Calculated properties

Ca$_{2}$Y$_{2}$Au$_{3}$ (R$\bar{3}$m)
functional: DFT (r2SCAN)
visible light transmission (VLT) through a 10 nm film: 53 %
hyperbolic spectral bandwidth Δ(ħω): 0.00 eV
average interband contribution to Im(ε) in the 800–2500 nm range: 39

La8NSe4S3 (R-3m)
functional: r2SCAN+rVV10
visible light transmission (VLT) through a 10 nm film: 81 %
hyperbolic spectral bandwidth Δ(ħω): 0.00 eV
average interband contribution to Im(ε) in the 800–2500 nm range: 28

LaZnSn (P$\bar{6}$m2)
functional: DFT (r2SCAN)
visible light transmission (VLT) through a 10 nm film: 31 %
hyperbolic spectral bandwidth Δ(ħω): 0.00 eV
average interband contribution to Im(ε) in the 800–2500 nm range: 13

YZnGe (P$\bar{6}$m2)
functional: DFT (r2SCAN)
visible light transmission (VLT) through a 10 nm film: 25 %
hyperbolic spectral bandwidth Δ(ħω): 0.00 eV
average interband contribution to Im(ε) in the 800–2500 nm range: 6.2

Sr$_{3}$Al$_{2}$Ge$_{2}$ (Immm)
functional: DFT (r2SCAN)
visible light transmission (VLT) through a 10 nm film: 28 %
hyperbolic spectral bandwidth Δ(ħω): 0.36 eV
average interband contribution to Im(ε) in the 800–2500 nm range: 7.3

CaCu2Ga (P63/mmc)
functional: DFT (r2SCAN)
visible light transmission (VLT) through a 10 nm film: 51 %
hyperbolic spectral bandwidth Δ(ħω): 0.07 eV
average interband contribution to Im(ε) in the 800–2500 nm range: 10

Ca$_{3}$LaSe$_{4}$ (I4/mmm)
functional: r2SCAN+rVV10
visible light transmission (VLT) through a 10 nm film: 91 %
hyperbolic spectral bandwidth Δ(ħω): 0.00 eV
average interband contribution to Im(ε) in the 800–2500 nm range: 0.52

Sc$_{4}$CNS$_{2}$ (P$\bar{3}$m1)
functional: DFT (r2SCAN)
visible light transmission (VLT) through a 10 nm film: 43 %
hyperbolic spectral bandwidth Δ(ħω): 0.33 eV
average interband contribution to Im(ε) in the 800–2500 nm range: 2.6

Fr$_{2}$TlBr$_{4}$ (I4/mmm)
functional: r2SCAN+rVV10
visible light transmission (VLT) through a 10 nm film: 86 %
hyperbolic spectral bandwidth Δ(ħω): 1.00 eV
average interband contribution to Im(ε) in the 800–2500 nm range: 0.00

YMg$_{2}$S$_{3}$ (P$\bar{3}$m1)
functional: DFT (r2SCAN)
visible light transmission (VLT) through a 10 nm film: 86 %
hyperbolic spectral bandwidth Δ(ħω): 1.05 eV
average interband contribution to Im(ε) in the 800–2500 nm range: 0.17

In$_{5}$S$_{7}$ (C2/m)
functional: DFT (r2SCAN)
visible light transmission (VLT) through a 10 nm film: 58 %
hyperbolic spectral bandwidth Δ(ħω): 0.83 eV
average interband contribution to Im(ε) in the 800–2500 nm range: 2.3

Cs$_{3}$NaPb$_{2}$F$_{9}$ (P$\bar{3}$m1)
functional: DFT (r2SCAN)
visible light transmission (VLT) through a 10 nm film: 98 %
hyperbolic spectral bandwidth Δ(ħω): 0.42 eV
average interband contribution to Im(ε) in the 800–2500 nm range: 1.2

K$_{3}$Ag$_{2}$Br$_{7}$ (I4/mmm)
functional: r2SCAN+rVV10
visible light transmission (VLT) through a 10 nm film: 91 %
hyperbolic spectral bandwidth Δ(ħω): 0.41 eV
average interband contribution to Im(ε) in the 800–2500 nm range: 6.2

RaSrPdO$_{2}$F$_{2}$ (I4mm)
functional: DFT (r2SCAN)
visible light transmission (VLT) through a 10 nm film: 86 %
hyperbolic spectral bandwidth Δ(ħω): 0.44 eV
average interband contribution to Im(ε) in the 800–2500 nm range: 1.2

Zr$_{4}$ON$_{3}$ (Cmmm)
functional: DFT (r2SCAN)
visible light transmission (VLT) through a 10 nm film: 37 %
hyperbolic spectral bandwidth Δ(ħω): 0.00 eV
average interband contribution to Im(ε) in the 800–2500 nm range: 43

SrAuGe (P-6m2)
functional: DFT (r2SCAN)
visible light transmission (VLT) through a 10 nm film: 37 %
hyperbolic spectral bandwidth Δ(ħω): 0.26 eV
average interband contribution to Im(ε) in the 800–2500 nm range: 9.2